Ti6CrSb2 [Amm2], at 3 GPa
functional: DFT (PBEsol)
lattice parameter a: 3.343 Å
b-axis lattice constant: 12.52 Å
unit-cell edge length c: 7.212 Å
D_calc: 6.413 g/cm³
mean nearest-neighbour (NN) spacing: 2.619 Å
min. Cr–1NN distance: 2.413 Å

SrRu2Ga5 [Immm]
functional: DFT (r2SCAN)
imaginary part of the interband dielectric function at 3 eV: 8.5
imaginary part of the interband dielectric function at 5 eV: 7.8

Y2In5Ga [Pbam]
functional: DFT (r2SCAN)
elastic modulus c44: 31.5 GPa
elastic modulus c55: 31.7 GPa
elastic modulus c66: 27.9 GPa

YScO3 [P63cm], at 300 K
functional: DFT (r2SCAN)
50% quantile of the κL-weighted phonon frequency distribution for a 100 nm grain size: 96 cm-1
90% quantile of the κL-weighted phonon frequency distribution for a 100 nm grain size: 239 cm-1

ScFe2Si2 [Pbcm], at 300 K
functional: DFT (r2SCAN)
100 × F_cubic/F_harmonic at classical thermal displacements: 13
percent 4-phonon contribution to τ⁻¹ of heat-carrying phonons: 3
percent of lattice heat conduction due to interband phonon tunneling: 2

CsKSnSe2S [C2/m]
functional: r2SCAN+rVV10
average net Bader charge per Cs atom: 0.80 e
average net Bader charge per K atom: 0.83 e
average net Bader charge per Sn atom: 1.38 e
average net Bader charge per Se atom: -1.00 e
average net Bader charge per S atom: -1.02 e

Pt2AgB [R-3m]
functional: DFT (r2SCAN)
imaginary part of the interband dielectric function at 3 eV: 10
imaginary part of the interband dielectric function at 5 eV: 7.4

Ag3Mg(AsO4)2 [P1]
functional: DFT (r2SCAN)
saturation magnetization: 0.056 T